DFT results

orthorhombic Ni1 Si3 V12 in Pmmm by r²SCAN => theoretical band gap Eg 0.00 eV
tetragonal La2 Mg1 Pd4 Si3 in P-4m2 by r²SCAN => plasma frequency 3.78 eV, √⟨v_F²⟩ 5.00 ×10⁵ m/s, interconnect figure of merit ρλ 18.0 ×10⁻¹⁶ Ω m², ωp,min 2.37 eV, maximum plasma frequency 4.32 eV, figure of merit ρλ along the optimal transport axis 14.2 ×10⁻¹⁶ Ω m²
monoclinic Mn2 Nb1 S6 in C2/m by r2SCAN+rVV10 => interlayer sliding barrier 1.46 meV Å⁻²
tetragonal In3 La4 Rh1 in P4/mmm by r²SCAN => magnetisation μ0M 0.010 T, spin polarization at the Fermi level -5 %
hexagonal Al1 Ba2 In1 O5 in P63/mmc, (0001) surface, half a plane of BaO termination above Al, from the bulk band edges by r²SCAN => E_vac − E_CBM 1.91 eV
tetragonal Ir2 Sb1 Sn1 Ta1 Zr1 in P-4m2 by GGA-PBEsol => density ρ 12.33 g cm⁻³, formation energy ΔEcp relative to the most competing phases 13 meV/atom
KNbO3–BaxCa1−xZrO3 (x = 0.5) heterointerface, pseudomorphic on Ba0.5Ca0.5ZrO3(001) by a dielectric-dependent hybrid + SOC (remark: this method failed a lab check: barrier for electrons) => barrier height for electrons going from KNbO3 to Ba0.5Ca0.5ZrO3 2.138 eV
monoclinic Al2 S2 Se2 Zn1 in Pm by r²SCAN => second-order elastic constant C44 21.0 GPa, second-order elastic constant C55 20.0 GPa, second-order elastic constant C66 20.4 GPa, second-order elastic constant C15 -1.5 GPa, second-order elastic constant C25 -1.2 GPa, second-order elastic constant C35 -1.6 GPa
cubic B12 Fr2 H12 in Fm-3 by r²SCAN => francium electric field gradient (Vzz) 0.00 ×10²¹ V/m², boron electric field gradient (Vzz) -0.69 ×10²¹ V/m², asymmetry parameter of the electric field gradient at B 0.03, B NQCC (absolute value) 0.680 MHz, highest NQR transition frequency for B 0.340 MHz, hydrogen electric field gradient (Vzz) 1.98 ×10²¹ V/m²
rhombohedral Ag1 F6 Na1 in R-3, -1% [1-100] uniaxial strain by GGA-PBEsol => lowest zone-center optical phonon frequency (negative if imaginary) 76.29 1/cm, ⟨ε∞⟩ 2.763, polarization-averaged long-wavelength refractive index 1.662
CuZn2InSe4 in I-42m, (110) surface by HSE06, as a correction to r2SCAN+rVV10 => surface HSE06 ionization potential 5.80 eV, surface hybrid-functional (HSE06) electron affinity at the most stable facet 4.32 eV
monoclinic Sb3 Sc6 Se2 Te1 in C2/m by r²SCAN => number of 3d electrons per scandium atom in filled states 1.9, centre of gravity of the occupied Sc 3d states with respect to the Fermi energy -2.89 eV, number of 5s electrons per antimony atom in filled states 1.6, centre of gravity of the occupied Sb 5s states with respect to the Fermi energy -10.04 eV, number of 5p electrons per antimony atom in filled states 4.0, centre of gravity of the occupied Sb 5p states with respect to the Fermi energy -3.10 eV
monoclinic Ca1 Co1 F5 in C2/m, -3% (001) biaxial strain, out-of-plane dimension fixed by r²SCAN (remark: doubtful: a control may not isolate what it is meant to, or may not be quite as described) => mean nearest-neighbour distance 1.917 Å, shortest Co–neighbor distance in the first coordination shell 1.833 Å
tetragonal La1 Pt2 Sc1 Zn1 in I-4m2, cell parameters taken from SrScPt2Zn by BEEF-vdW => average DOS within approximately ±0.2 eV of the Fermi level 0.809 states/eV per atom
BaRhF6 in Fm-3m by r²SCAN => formation energy per atom -2.66 eV/atom
D03 Fe3Si by LDA (VWN) => net magnetization 1.21 μB per atom [observed: saturation moment per atom 1.2 μB (DO3, extrapolated to 0 K)]
orthorhombic Au1 Cs1 K1 P1 in Ama2 by r²SCAN => lowest zone-center optical phonon frequency (negative if imaginary) 36.33 1/cm, ⟨ε∞⟩ 6.164, polarization-averaged long-wavelength refractive index 2.483
monoclinic Cu2 Ga2 S3 Se1 in C2, V_Cu by r2SCAN with HSE06 band edges => trap level Et − Ev (0/-) 0.07 eV, trap depth Ec − Et (0/-) 1.86 eV
rhombohedral Ti5Al2C3(0001)/corundum-type Mg4Nb2O9(0001) by r2SCAN+rVV10 => minimum distance across the interface d_min 2.02 Å, interface dipole potential 3.26 eV
tetragonal Al1 Au2 Ba1 Ge1 in P4/nmm by r²SCAN => plasma frequency 4.52 eV, √⟨v_F²⟩ 6.37 ×10⁵ m/s, interconnect figure of merit ρλ 16.3 ×10⁻¹⁶ Ω m², ωp,min 4.16 eV, maximum plasma frequency 4.69 eV, figure of merit ρλ along the optimal transport axis 14.3 ×10⁻¹⁶ Ω m²
a-Al2O3-HfO2-Sc2O3 (molar ratio 50:38.7:11.3) by r2SCAN+rVV10 (remark: a learned potential made the glass; this method failed its lab check; its conductivities tend to be low) => κAF at 300 K 1.07 W/m-K, thermal diffusivity at 300 K 0.426 mm²/s
triclinic Cr1 Ga1 Mn2 O6 in P1 by r2SCAN+U => number of 3d electrons per manganese atom in filled states 4.9, manganese 3d band centre (filled states only, valence band top at zero) -3.91 eV, number of 4s electrons per gallium atom in filled states 0.5, gallium 4s band centre (filled states only, valence band top at zero) -7.09 eV, number of 4p electrons per gallium atom in filled states 0.7, gallium 4p band centre (filled states only, valence band top at zero) -5.28 eV
Ba7PdAu4 in Cm by r²SCAN => partial DOS of Ba 5d states at EF per eV and Ba atom 0.69, partial DOS of Pd 4d states at EF per eV and Pd atom 0.037, partial DOS of Au 5d states at EF per eV and Au atom 0.022
monoclinic Hf1 Nb1 in P21/m by r²SCAN => Nb NQCC (absolute value) 24.3 MHz, highest NQR transition frequency for Nb 3.75 MHz
Zr3IrZnNiAl3 in P-6 by PET-OMat-S (machine-learned potential) (remark: doubtful: it relaxed to a cell whose proportions differ from the given one's by over 8%) => C44 95.21 GPa, Voigt-Reuss-Hill Poisson ratio ν_VRH 0.324, vL (polycrystal) 5.174 km s⁻¹, S-wave velocity of the polycrystalline material 2.638 km s⁻¹, ΘD (elastic) 341.5 K
hexagonal Ca1 Li1 Sn1 in P-6m2 by r²SCAN => phonon energy ħω below which 50% of the resistivity ρ(77 K) arises 10 meV
orthorhombic ordered Mg0.5Hg0.5Se in Pmn21 by r2SCAN+rVV10 => bulk modulus B0 51 GPa
tetragonal Hf2 Ni1 Zn1 in P4/mmm by r²SCAN => maximum ρλ over the transport axes 31.0 ×10⁻¹⁶ Ω m²
rhombohedral B2 O6 Sn1 Zn1 in R-3 by r²SCAN => Zn RMS displacement per axis at 298 K 0.076 Å, Sn RMS displacement per axis at 298 K 0.057 Å, B RMS displacement per axis at 298 K 0.067 Å, O RMS displacement per axis at 298 K 0.073 Å
film of CaTi on HfO2 by r²SCAN (remark: a learned potential made the glass; this method failed a lab check: effective work function on HfO₂) => eWF 3.277 eV
trigonal Al1 Ga4 Sb6 Tl1 in P3m1 by PET-OMAD-S (machine-learned potential) => lowest zone-center optical phonon frequency (negative if imaginary) 20.91 1/cm
monoclinic Al4 O15 Sc2 Sr6 in C2, V_O, Wyckoff position 2a at (0, 0.48, 0), chemical potentials most favourable to the defect by r2SCAN with HSE06 band edges => defect formation energy at the valence band maximum (q = +2) -6.89 eV